Computed values

## CuFr4O7Si2 (P-1)
r2SCAN results
Néel transition temperature: 1.1 K
mean-field transition temperature T_MF: 2.0 K
Θ_CW: -2.2 K
magnon band width: 1.2 meV
spin-wave velocity along the fastest direction: 1.2 km s⁻¹
lowest magnon velocity: 0.20 km s⁻¹

## CCaCr (P4/nmm)
r2SCAN results
remark: The state that began with all its spins parallel has moments of quite other sizes, and lies 48 meV per spin above this order in r2SCAN+rVV10, which is far less than in the model. So its spins don't follow the model, and none of these values can be relied on
Néel transition temperature: 427 K
mean-field transition temperature T_MF: 664 K
Θ_CW: -219 K
magnon band width: 433 meV